{"formula": "GaNa3K6Sb4", "sg": "P63/mmc", "case": "Ba_K defect", "xc": "r2SCAN+rVV10 with HSE06 band edges", "remark": "further charges may be stable", "unpaired electrons (charge +1)": 0.00, "unpaired electrons (charge 0)": 1}
{"formula": "Pt7Sb", "sg": "Fm-3m", "xc": "DFT (r2SCAN)", "permittivity at 633 nm (ε1)": -3.2, "permittivity at 633 nm (ε2)": 23}
{"formula": "Mg2SrBa3Te2O12", "sg": "R3m", "xc": "DFT (r2SCAN)", "distance to the next valence band [eV]": 0.01}
{"formula": "ZrYC2", "sg": "P4/mmm", "case": "on the lattice of YZrN2", "xc": "r2SCAN+D3(BJ)", "density of states within about 0.2 eV of the Fermi level [states/eV per atom]": 0.385, "mean Fermi velocity [10⁵ m/s]": 6.764, "Drude plasma energy (mean over directions) [eV]": 6.180, "Drude plasma energy (in the basal plane) [eV]": 6.222, "Drude plasma energy (along c) [eV]": 6.094, "resistivity times mean free path, ρλ (mean over directions) [10⁻¹⁶ Ω m²]": 9.286}
{"formula": "PdRb2H4", "sg": "P42/mnm", "xc": "DFT (r2SCAN)", "energy above hull [meV/atom]": 0.0, "cohesive energy [eV/atom]": 2.48, "density [g/cm³]": 3.17}
{"formula": "In2Au2Mg", "sg": "Pmmn", "xc": "DFT (r2SCAN)", "states at Fermi level with spin-orbit coupling [per eV per atom]": 0.27}
{"formula": "Sc6Sb5Se", "sg": "C2/m", "case": "(010) surface plane, 12.2 Å film", "xc": "hybrid DFT (HSE06)", "density of states within about 0.2 eV of the Fermi level [states/eV per atom]": 0.284}
{"formula": "monoclinic ZrO2", "sg": "P21/c", "case": "Ga on Zr's site next to Hf on Zr's site", "xc": "PBE0", "remark": "the host may rearrange around Ga_Zr–Hf_Zr(+1); the host may rearrange around Ga_Zr–Hf_Zr(+2)", "transition level above valence band (+2/+1) [eV]": 0.64}